compound & space group & method & result \\
\hline
monoclinic Sc$_3$AsTe$_2$ & C2/m & DFT (r2SCAN) & stiffness matrix element C$_{46}$ 16.3 GPa \\
orthorhombic BaSm$_2$Ti$_3$O$_{10}$ & Cmcm & DFT (r2SCAN) & stiffness matrix element C$_{11}$ 297 GPa; stiffness matrix element C$_{12}$ 112 GPa; stiffness matrix element C$_{13}$ 97.6 GPa; stiffness matrix element C$_{22}$ 170 GPa; stiffness matrix element C$_{23}$ 94.1 GPa; stiffness matrix element C$_{33}$ 307 GPa \\
tetragonal Cr$_2$AlSi$_3$ & P4mm & DFT (r2SCAN) & stiffness matrix element C$_{11}$ 263 GPa; stiffness matrix element C$_{12}$ 183 GPa; stiffness matrix element C$_{13}$ 107 GPa; stiffness matrix element C$_{33}$ 384 GPa; stiffness matrix element C$_{44}$ 211 GPa; stiffness matrix element C$_{66}$ 179 GPa \\
monoclinic Ti$_2$Te$_3$ & C2/m & DFT (r2SCAN) & stiffness matrix element C$_{11}$ 80.1 GPa; stiffness matrix element C$_{12}$ 32.1 GPa; stiffness matrix element C$_{13}$ 18.4 GPa; stiffness matrix element C$_{22}$ 100 GPa; stiffness matrix element C$_{23}$ 27.6 GPa; stiffness matrix element C$_{33}$ 90.7 GPa \\
cubic CuMn$_2$Se$_2$S$_2$ & F-43m & DFT (r2SCAN) & stiffness matrix element C$_{11}$ 104 GPa; stiffness matrix element C$_{12}$ 65.4 GPa; stiffness matrix element C$_{44}$ 38.2 GPa \\
monoclinic SrZnSb & C2/m & r2SCAN+rVV10 & stiffness matrix element C$_{44}$ 8.5 GPa; stiffness matrix element C$_{55}$ 20.6 GPa; stiffness matrix element C$_{66}$ 29.1 GPa; stiffness matrix element C$_{15}$ -3.8 GPa; stiffness matrix element C$_{25}$ -3.4 GPa; stiffness matrix element C$_{35}$ 0.2 GPa \\
triclinic C$_{28}$H$_{24}$CoN$_{18}$ & P-1 & r2SCAN+rVV10 & stiffness matrix element C$_{45}$ -5.6 GPa; stiffness matrix element C$_{46}$ 0.8 GPa; stiffness matrix element C$_{56}$ 1.3 GPa \\
triclinic Fe$_7$(PO$_4$)$_6$ & P-1 & r2SCAN+U & stiffness matrix element C$_{11}$ 262 GPa; stiffness matrix element C$_{12}$ 83.9 GPa; stiffness matrix element C$_{13}$ 68.6 GPa; stiffness matrix element C$_{22}$ 202 GPa; stiffness matrix element C$_{23}$ 81.9 GPa; stiffness matrix element C$_{33}$ 164 GPa \\
Be2SeS & P-4m2 & DFT (r2SCAN) & stiffness matrix element C$_{11}$ 182 GPa; stiffness matrix element C$_{12}$ 24.6 GPa; stiffness matrix element C$_{13}$ 57.5 GPa; stiffness matrix element C$_{33}$ 148 GPa; stiffness matrix element C$_{44}$ 78.1 GPa; stiffness matrix element C$_{66}$ 45.6 GPa \\
monoclinic Hf$_8$C$_2$N$_3$ & C2/m & DFT (r2SCAN) & stiffness matrix element C$_{46}$ -25.4 GPa \\
tetragonal AuAg4Te5 & I4/m & r2SCAN+rVV10 & stiffness matrix element C$_{11}$ 109 GPa; stiffness matrix element C$_{12}$ 41.8 GPa; stiffness matrix element C$_{13}$ 34.2 GPa; stiffness matrix element C$_{33}$ 144 GPa; stiffness matrix element C$_{44}$ 11.5 GPa; stiffness matrix element C$_{66}$ 24.5 GPa \\
monoclinic Ba$_3$IrC$_4$ & C2/m & DFT (r2SCAN) & stiffness matrix element C$_{11}$ 118 GPa; stiffness matrix element C$_{12}$ 14.4 GPa; stiffness matrix element C$_{13}$ 43.2 GPa; stiffness matrix element C$_{22}$ 79.7 GPa; stiffness matrix element C$_{23}$ 29.5 GPa; stiffness matrix element C$_{33}$ 69.8 GPa \\